Within a model fitted to full electron-phonon transport (PBEsol, on bands fitted to HSE06's), GaBiO3 (Pcca) is found to have a maximum n-type power factor (direction-averaged, from a model fitted to full matrix elements) of 2.6 μW/(cm K²). AuCsTe (Pmma) (carriers: electrons) was studied in a model fitted to full electron-phonon transport (PBEsol, on bands fitted to HSE06's, with spin-orbit coupling), where its maximum n-type power factor (direction-averaged, from a model fitted to full matrix elements) equals 8.2 μW/(cm K²). Within a model fitted to full electron-phonon transport (PBEsol, on bands fitted to HSE06's), CsRb2BP2 (C2/c) is found to have a maximum n-type power factor (direction-averaged, from a model fitted to full matrix elements) of 2.6 μW/(cm K²).